C₂₂H₁₈CdN₈O₈ [No. 2]
functional: r²SCAN+rVV10
ΔE(VB1–VB2): 0.00 eV

Al₂AsBi(110) surface [No. 122], 8.5 Å thin film
functional: MS0
surface electron affinity χ: 3.97 eV

Ba3V(BO3)3 [R-3]
functional: r²SCAN+U
paramagnetic Curie temperature θp: 5.8 K

AgHf₄S₈ [No. 216]
functional: DFT-r2SCAN
computed energy gap: 0.00 eV

TiNi4As2 [P42/mnm]
functional: DFT-r2SCAN
resistivity–mean free path product along the worst axis: 19.5 ×10⁻¹⁶ Ω m²
spin polarization of the current: 5 %

SrCa3Pt [Cmmm], neutral Ca vacancy
functional: DFT-r2SCAN
vacancy-induced Δμ_tot: 0.02 Bohr magnetons

PtCu4 [I4/m]
functional: DFT-r2SCAN
reflectivity for light of wavelength 450 nm: 55 %
reflectivity for light of wavelength 550 nm: 61 %
reflectivity for light of wavelength 633 nm: 64 %
reflectivity for light of wavelength 650 nm: 64 %

Mg3ZnSe4 [P-43m]
functional: PBEsol+D3
hole eff. mass (directional harmonic avg.): 0.420 m_0
G_Hill: 16.83 GPa
E_Hill: 45.91 GPa
elastic stiffness constant C11: 69.16 GPa
elastic stiffness constant C12: 49.86 GPa
elastic stiffness constant C44: 24.42 GPa

CaIn₄Sn [No. 63]
functional: DFT-r2SCAN
real part ε1 of the complex permittivity for 633 nm light: -29
ε″(633 nm): 19

Pb₂TcF₈ [No. 12]
functional: r²SCAN shifted to the HSE06 gap
E_onset (direct absorption, α = 1/μm): 4.49 eV
computed E_onset − Eg: 0.29 eV
E_onset (direct absorption, α = 10/μm): 5.98 eV
direct-transition absorption coefficient α(589 nm): 0.00 per μm
ideal solar cell efficiency for a 0.5 μm thick absorber with direct absorption only: 0.0 %

C₁₃H₉F₄I₂NOS [No. 4]
functional: r²SCAN+rVV10
occupation n_2p per C atom: 2.7
VBM-referenced center of mass of the occupied C 2p partial DOS: -4.99 eV
occupation n_1s per H atom: 0.6
VBM-referenced center of mass of the occupied H 1s partial DOS: -5.60 eV
occupation n_2p per O atom: 4.8
VBM-referenced center of mass of the occupied O 2p partial DOS: -3.12 eV

CeYPt₂ [No. 38]
functional: DFT-r2SCAN
resistivity–mean free path product along the worst axis: 22.8 ×10⁻¹⁶ Ω m²

Ta₂Nb [No. 139]
functional: DFT-r2SCAN
bulk elastic modulus: 193 GPa

InCr₄S₈ [No. 216]
functional: DFT-r2SCAN
unscreened Drude plasma energy: 0.70 eV
lowest plasmon energy: 20.11 eV
solar absorptivity of the opaque material: 72 %
daylight transmittance of a 10 nm film: 55 %
average interband contribution to Im(ε) in the 800–2500 nm range: 4.0

Ni₂InSbO₆ [No. 146], T = 300 K
functional: r²SCAN+U
50% thermal conductivity accumulation frequency at 100 nm grain size: 90 cm^-1
90% thermal conductivity accumulation frequency at 100 nm grain size: 188 cm^-1

Rh2Zn2Si [P4/mbm]
functional: DFT-r2SCAN
principal EFG component Vzz at the Rh site: 5.48 ×10²¹ V/m²
η of the EFG at Rh: 0.43
principal EFG component Vzz at the Zn site: -5.05 ×10²¹ V/m²
η of the EFG at Zn: 0.98
magnitude of CQ(Zn): 14.9 MHz
frequency of the uppermost Zn NQR line: 3.95 MHz